DFT results

rev-vdW-DF2 predicts that Na₂AgAsTe₄ in I-4, No. 82 has a unit cell volume (16 atoms) of 511.4 Å³.
RPBE gives Fe2Ni in Fm-3m a unit cell volume (12 atoms) of 169.4 Å³ and a volume per atom of 14.11 Å³.
r2SCAN meta-GGA gives NiPt2Cu5 in Pbam a unit cell volume (16 atoms) of 198.4 Å³.
DFT-LDA predicts that CaY₂SnC in P4/mmm, No. 123 has a unit cell volume of 111.5 Å³ and a number of formula units Z of 1.
r2SCAN meta-GGA gives CaNpO₄ in C2/m, No. 12 a unit cell volume of 152.8 Å³, a number of atoms in the cell of 12 and a volume per atom of 12.73 Å³.
HSE06 hybrid DFT gives Mg₂Cd₃Se₄Te in Imm2, No. 44 a unit cell volume of 583.6 Å³ and a number of formula units Z of 2.
r2SCAN meta-GGA predicts that Ti₄NbBi₄ in I4/m, No. 87 has a unit cell volume of 420.7 Å³ and a number of atoms in the cell of 18.
EAM (force field) predicts that TiTa₂W₈ in C2/m, No. 12 has a unit cell volume (22 atoms) of 359.6 Å³.
r2SCAN meta-GGA gives La₂AgSe in Cmcm, No. 63 a unit cell volume of 465.6 Å³, a number of formula units Z of 4 and a volume per atom of 29.10 Å³.
r2SCAN meta-GGA gives Na₃Mn₂NpSe₆ in C2/m, No. 12 a unit cell volume of 560.4 Å³, a number of formula units Z of 2 and a volume per atom of 23.35 Å³.
r2SCAN+rVV10 predicts that TlRhSn2S6 in Cmcm has a unit cell volume (Z = 4) of 1026 Å³.
r2SCAN meta-GGA gives LuTaN in P4/nmm a unit cell volume (Z = 2) of 92.22 Å³ and a volume per atom of 15.37 Å³.
HSE06 hybrid DFT predicts that Nb2Zr2B3 in C2/m has a unit cell volume of 206.7 Å³, a number of atoms in the cell of 14 and a volume per atom of 14.77 Å³.
PET-OMAD-S (machine-learned potential) gives Mo3TlTe3 in P63/m a unit cell volume (14 atoms) of 351.8 Å³ and a volume per atom of 25.13 Å³.
r2SCAN+D4 predicts that C₂NCl₅ in P2₁/m, No. 11 has a unit cell volume of 366.9 Å³ and a number of formula units Z of 2.
HSE06 hybrid DFT predicts that B₂SeS in Cm, No. 8 has a unit cell volume of 431.0 Å³, a number of atoms in the cell of 24 and a volume per atom of 17.96 Å³.